First-principles data

Crystal, Symmetry, Theory, Remark, Result
C4H5N3Se, "P-1, #2", r2SCAN+D3(BJ), -, conventional cell volume 282.4 Å³; number of formula units Z 2
Hf5RhSb2, I4/mcm, r2SCAN meta-GGA, -, cell volume V (Z = 4) 663.4 Å³
Cu3Al5, C2/m, PET-OMat-S (machine-learned potential), -, unit cell volume (16 atoms) 228.6 Å³
Be2Sc2C2S, "R-3m, #166", r2SCAN meta-GGA, -, conventional cell volume (hexagonal axes) 242.1 Å³; number of formula units Z 3
tantalum arsenide, "I4_1md, #109", DFT (PBE), -, cell volume V 141.1 Å³; number of formula units Z 4
Cu7Cr3, "C2/m, #12", DFT (PBEsol), not the ground state, volume of the conventional unit cell 235.7 Å³; number of formula units Z 2
Pb2SbBr, "P3m1, #156", DFT (PBE), -, cell volume (Z = 1) 158.1 Å³
pyrite platinum pernitride, -, r2SCAN meta-GGA, -, cell volume V (12 atoms) 112.0 Å³; volume per atom 9.330 Å³
Ti3Y2B2, "Cm, #8", r2SCAN meta-GGA, -, cell volume V 2521 Å³; number of formula units Z 20
NbAlLaKO6, "F-43m, #216", r2SCAN meta-GGA, -, unit cell volume 470.4 Å³; number of formula units Z 4; volume per atom 11.76 Å³
Fe8N, I4/mmm, DFT (PBE), -, cell volume V 201.1 Å³; number of formula units Z 2; volume per atom 11.17 Å³
GaGeBi, "I4mm, #107", r2SCAN+rVV10, -, cell volume (Z = 2) 144.4 Å³
antifluorite Li2Se, Fm-3m, PBE+D3(BJ), -, unit cell volume (Z = 4) 203.2 Å³
Lu3BC, "Pm-3m, #221", r2SCAN meta-GGA, -, conventional cell volume (Z = 1) 95.90 Å³
C18H16N2O6, P-1, r2SCAN+rVV10, -, cell volume V (Z = 1) 386.4 Å³
Sr3Tm2Si5, P21/m, r2SCAN meta-GGA, -, unit-cell volume (20 atoms) 506.8 Å³
C2H7As, "P-1, #2", r2SCAN+D4, -, unit cell volume 203.8 Å³; number of formula units Z 2
Mg2STe, P3m1, PET-OMat-S (machine-learned potential), -, unit cell volume 113.3 Å³; number of formula units Z 1
elpasolite CrKRb2F6, -, r2SCAN+U, -, volume of the conventional unit cell 684.8 Å³; number of atoms in the cell 40; volume per atom 17.12 Å³
ZrMo2C3, P63/mmc, r2SCAN meta-GGA, -, volume of the unit cell (Z = 2) 133.0 Å³
CsInCl3, I4/m, r2SCAN0, -, unit cell volume 3233 Å³; number of atoms in the cell 100
AgNaN2O6, "R-3, #148", PBEsol+D3(BJ), -, cell volume V (hexagonal axes) 364.0 Å³; number of formula units Z 3
BiCs3O4, "Imm2, #44", HSE06 hybrid DFT, -, unit cell volume 459.8 Å³; number of atoms in the cell 16
thallium tetrathiophosphate, "Pnma, #62", DFT (PBE), -, unit-cell volume (32 atoms) 943.0 Å³
Bi5Sb3S12, Pm, HSE06+D3, -, volume of the conventional unit cell 498.3 Å³; number of atoms in the cell 20
AlZnCu4, "P-1, #2", r2SCAN meta-GGA, -, cell volume 73.57 Å³; number of atoms in the cell 6; volume per atom 12.26 Å³
Cd2Cl3Br, "P-6m2, #187", DFT (PBEsol), -, volume of the conventional unit cell 180.6 Å³; number of formula units Z 1
monteponite (cadmium oxide), -, r2SCAN meta-GGA, -, volume of the conventional unit cell (Z = 4) 104.2 Å³; volume per atom 13.03 Å³
NiSrSi2O6, "C2/c, #15", PET-OMat-S (machine-learned potential), -, unit cell volume 473.6 Å³; number of atoms in the cell 40
copper(I) bromide, "P6_3mc, #186", SevenNet-0 (machine-learned potential), -, unit cell volume 92.53 Å³; number of formula units Z 2
Au2SnCuIn2, P-4m2, r2SCAN+SOC, -, cell volume V (6 atoms) 131.3 Å³
GeIn2Te4, I-4, r2SCAN meta-GGA, -, cell volume V 523.4 Å³; number of formula units Z 2